Sn2Nb2O7 (C2/m) by r²SCAN → Fröhlich electron-phonon coupling parameter for holes 2.58, Eb (hole polaron) 135 meV, polaron effective mass mp* (holes) 1.5 m₀, average LO phonon energy 51 meV
tetragonal Sm3Si6N11 (P4bm) by r²SCAN → Fröhlich electron-phonon coupling parameter for holes 2.38, Eb (hole polaron) 166 meV, polaron effective mass mp* (holes) 2.5 m₀, average LO phonon energy 68 meV
Ba4AgAuO6 (Cmcm) by r²SCAN → Fröhlich electron-phonon coupling parameter for holes 2.70, Eb (hole polaron) 104 meV, polaron effective mass mp* (holes) 1.6 m₀
hexagonal BaPtO3 (barium platinate) (P63mc) by r²SCAN → Fröhlich electron-phonon coupling parameter for holes 5.92, average LO phonon energy 33 meV
tetragonal Sr4SnSe5 (I4) by r2SCAN+rVV10 and r2SCAN → Fröhlich electron-phonon coupling parameter for holes 3.21, Eb (hole polaron) 68 meV, average LO phonon energy 20 meV
trigonal W2MoSe4S2 (P3m1) by r2SCAN+rVV10 and r2SCAN → Fröhlich electron-phonon coupling parameter for holes 0.022, Eb (hole polaron) 0.77 meV, polaron effective mass mp* (holes) 0.95 m₀
triclinic MoO3 (molybdenum trioxide) (P-1) by r²SCAN → Fröhlich electron-phonon coupling parameter for holes 3.55, Eb (hole polaron) 298 meV, average LO phonon energy 80 meV
orthorhombic Al5As3Se3 (Pmm2) by r²SCAN → Fröhlich electron-phonon coupling parameter for holes 0.990, Eb (hole polaron) 42 meV, polaron effective mass mp* (holes) 1.5 m₀, average LO phonon energy 40 meV
trigonal W2MoTe4Se2 (P3m1) by r2SCAN+rVV10 and r2SCAN → Fröhlich electron-phonon coupling parameter for holes 0.069, Eb (hole polaron) 2.0 meV, average LO phonon energy 29 meV
orthorhombic Ca3Te2Se (Immm) by r2SCAN+rVV10 and r2SCAN → Fröhlich electron-phonon coupling parameter for holes 1.33, Eb (hole polaron) 38 meV, polaron effective mass mp* (holes) 0.51 m₀, average LO phonon energy 28 meV